Al2LaGe2 (P-3m1, trigonal), element: Ge / PBEsol, harmonic / top-to-bottom frequency ratio of the lowest-lying gap in the PBEsol phonon spectrum (1 when there is no gap): 1.26 / zero-point vibrational energy calculated with PBEsol: 33.5 meV atom⁻¹ / vibrational contribution to the entropy at T = 298 K from DFT-PBEsol: 162.0 J/(mol K) / normalized first moment of the Ge partial phonon DOS (PBEsol): 158 cm-1 / germanium mean force constant ⟨F⟩ calculated with PBEsol: 129 N/m / PBEsol rms displacement of Ge along one axis at 0 K: 0.0425 angstrom